First-principles data

Sn$_{2}$WO$_{4}$ in Pbam; r²SCAN+rVV10; magnetic moment: 0.00 μB per formula unit
NbW$_{2}$O$_{3}$ in P4/mmm; DFT (r2SCAN); net moment: 0.89 μB/formula unit
RbTlIn$_{2}$TeSe$_{3}$ in C2; r²SCAN+rVV10; net magnetic moment: 0.00 μB per formula unit
VSnSSe$_{3}$ in Cm; DFT-PBE (remark: another spin order may be lower); magnetic moment per formula unit: 0.63 μB
LaVSb3 in Pbcm; DFT-PBE; total magnetic moment: 0.00 μB/formula unit
TiMnS$_{4}$ in C2/m; DFT (r2SCAN) (remark: other calculations of this phase find no net moment); net magnetic moment: 3.01 μB per formula unit
Sn$_{2}$Cr$_{3}$Te$_{8}$ in C2/m; DFT-PBEsol (remark: another spin order may be lower); net moment: 7.80 μB/formula unit
Ru$_{2}$Si in I4/mmm; DFT (r2SCAN); magnetic moment: 0.00 μB/formula unit
CaRu$_{2}$Zn$_{3}$ in P6/mmm; DFT (r2SCAN); magnetic moment: 0.00 μB/formula unit
B2 HoRh; r²SCAN+rVV10 (remark: 4f moments left out); net moment per formula unit: 0.00 μB
FeCo$_{6}$Ge in P$\bar{6}$m2; DFT (r2SCAN); total magnetic moment: 12.71 μB per formula unit
BiTeO$_{4}$ in Cc; DFT (r2SCAN); magnetic moment: 0.00 μB/formula unit
GdFeSi in P4/nmm; BEEF-vdW; total spin moment: 7.44 μB/formula unit
NaLiGeO$_{3}$ in C2; DFT-PBE; total magnetic moment: 0.00 μB per formula unit
ilmenite-type ZnTiO3 in R-3; vdW-DF3-opt2; net magnetic moment: 0.00 μB per formula unit
BiCdS$_{2}$Br in C2/m; DFT-PBE; magnetic moment per formula unit: 0.00 μB
KBiTi$_{2}$O$_{6}$ in P4/mmm; r²SCAN+U; total spin moment: 0.00 μB/formula unit
CaPd$_{5}$P in P4/mmm; DFT (r2SCAN); magnetic moment per formula unit: 0.00 μB
NaZnSb in P4/nmm; DFT (r2SCAN); total spin moment: 0.00 μB per formula unit
Zn$_{11}$Pb in I4$_{1}$/amd; DFT (r2SCAN); net moment per formula unit: 0.00 μB
ScMnAu4 in C2/m; DFT-PBE (remark: another spin order may be lower); total magnetic moment per formula unit: 3.89 μB
TbNbO4 in C2/c; DFT (r2SCAN) (remark: 4f moments left out); magnetic moment per formula unit: 0.00 μB
ScCoGa in P-62m; DFT (r2SCAN); total spin moment: 0.00 μB per formula unit
CdCl2-type NiCl$_{2}$ in R$\bar{3}$m; r²SCAN+U; magnetic moment: 0.00 μB/formula unit